First-principles data

## Nb2Ru3Si2 in R3m
HSE06 + spin-orbit coupling results
intrinsic carrier conc. (T = 600 K): 1.2e+17 cm⁻³
intrinsic carrier conc. (T = 900 K): 2.2e+18 cm⁻³